Simulation summary

Q: What does PBEsol+DMFT give for FeRuAl2 (P4/mmm)?
A: The Sommerfeld constant is 23.272 mJ/(mol K²).

Q: What does PBEsol+DMFT give for NbRhCoNi3 (R3m) (remark: not the ground state)?
A: The Sommerfeld constant is 43.002 mJ/(mol K²).

Q: What does PBEsol+DMFT give for the (110) surface of Sc4TiIn5 (P4/mmm) (6.6 Å film)?
A: The Sommerfeld constant is 38.98 mJ/(mol K²).

Task: estimate the PBEsol+DMFT result for tetragonal Nb2Zn (I4/mmm, No. 139).
Answer: Sommerfeld constant 6.633 mJ/(mol K²)

Q: What does PBEsol+DMFT give for tetragonal Ir2NiOsTa2Zn2 (P-4m2, No. 115)?
A: The Sommerfeld constant is 10.792 mJ/(mol K²).

Task: estimate the PBEsol+DMFT result for a (001)-oriented slab of Co2Ni2Pt (about 8 Å thick ({110} on the underlying tetragonal axes), with Pd for the outermost Co).
Answer: Sommerfeld constant 74.15 mJ/(mol K²)

Q: What does PBEsol+DMFT give for trigonal MoS2Te2Ti (P3m1, No. 156)?
A: The Sommerfeld constant is 7.194 mJ/(mol K²).

Task: estimate the PBEsol+DMFT result for monoclinic Se4SnTi (C2/m, No. 12) (-1.2% biaxial strain in the (100) plane).
Answer: Sommerfeld constant 4.668 mJ/(mol K²)

Task: estimate the PBEsol+DMFT result for the (110) surface of MgRh2Si (Fm-3m) (4.2 Å film).
Answer: Sommerfeld constant 4.204 mJ/(mol K²)

Q: What does PBEsol+DMFT give for tetragonal Hf2IrMn (P4/mmm, No. 123)?
A: The Sommerfeld constant is 2.960 mJ/(mol K²).

Q: What does PBEsol+DMFT give for trigonal NbTe4V (P-3m1, No. 164) (2 + 2 superlattice)?
A: The Sommerfeld constant is 22.248 mJ/(mol K²).

Task: estimate the PBEsol+DMFT result for cubic AgAl2Ni (Fm-3m, No. 225).
Answer: Sommerfeld constant 2.312 mJ/(mol K²)

Task: estimate the PBEsol+DMFT result for cubic RuTaVW (F-43m, No. 216).
Answer: Sommerfeld constant 11.668 mJ/(mol K²)

Q: What does PBEsol+DMFT give for the (10-10) surface of Ti3Ir2Zn3 (P-62m) (6.0 Å film)?
A: The Sommerfeld constant is 11.280 mJ/(mol K²).

Task: estimate the PBEsol+DMFT result for trigonal Co2Cu9Sb (P-3m1, No. 164) (remark: not the ground state).
Answer: Sommerfeld constant 73.85 mJ/(mol K²)

Task: estimate the PBEsol+DMFT result for the (001) surface of NiZnAs (P4/nmm) (5.5 Å film).
Answer: Sommerfeld constant 6.909 mJ/(mol K²)

Q: What does PBEsol+DMFT give for orthorhombic CoCu3Pt2 (Pmmm, No. 47)?
A: The Sommerfeld constant is 51.216 mJ/(mol K²).

Task: estimate the PBEsol+DMFT result for tetragonal FeGeMn2N (I4/mcm, No. 140).
Answer: Sommerfeld constant 32.770 mJ/(mol K²)

Task: estimate the PBEsol+DMFT result for rhombohedral FeIr2Pd (R-3m, No. 166).
Answer: Sommerfeld constant 29.156 mJ/(mol K²)

Task: estimate the PBEsol+DMFT result for orthorhombic BCo2Fe (Pnma, No. 62) (+0.5% biaxial strain in the (100) plane).
Answer: Sommerfeld constant 47.76 mJ/(mol K²)

Q: What does PBEsol+DMFT give for rhombohedral Pd2SnTi2 (R-3m, No. 166)?
A: The Sommerfeld constant is 22.400 mJ/(mol K²).

Q: What does PBEsol+DMFT give for orthorhombic PRh (Cmcm, No. 63)?
A: The Sommerfeld constant is 2.886 mJ/(mol K²).

Q: What does PBEsol+DMFT give for SrCaNi2Si2 (P4mm)?
A: The Sommerfeld constant is 12.030 mJ/(mol K²).

Q: What does PBEsol+DMFT give for Co2PdSi2 (P4/mbm)?
A: The Sommerfeld constant is 8.555 mJ/(mol K²).